crystal	symmetry	functional	result	experiment
CsBi	P4/mmm, tetragonal	DFT-PBEsol	second-order elastic constant C13 12.06 GPa; second-order elastic constant C33 63.07 GPa; second-order elastic constant C44 20.86 GPa; VRH Poisson's ratio 0.185; isotropic aggregate V_P 2.629 km s⁻¹; speed of sound (shear waves, polycrystal) 1.635 km s⁻¹	-
ScGaAlN₃	P3m1, trigonal	DFT (LDA)	second-order elastic constant C13 112.7 GPa; second-order elastic constant C33 537.9 GPa; second-order elastic constant C44 143.8 GPa; VRH Poisson's ratio 0.233; isotropic aggregate V_P 9.414 km s⁻¹; speed of sound (shear waves, polycrystal) 5.558 km s⁻¹	-
wurtzite AlP	P6₃mc, hexagonal	DFT-PBEsol	second-order elastic constant C13 45.76 GPa; second-order elastic constant C33 172.3 GPa; second-order elastic constant C44 36.15 GPa; VRH Poisson's ratio 0.282; Vickers hardness H_V from an empirical formula 6.691 GPa; isotropic aggregate V_P 7.872 km s⁻¹	AlP (F-43m): microindentation hardness = 5.5 GPa